| compound | space group | functional | unit cell volume (Z = 2) [Å³] |
|---|---|---|---|
| LaPtGe$_2$Al | I4mm, #107 | DFT-PBEsol | 197.5 |
| BaSrMgGa$_2$Bi$_4$ | Cm, #8 | SevenNet-l3i5 (machine-learned potential) | 576.9 |